{"formula": "Si: silicon with 3 H added, structure cc6f25", "xc": "PBEsol", "relative energy (starting structure = 0) [eV]": -0.09}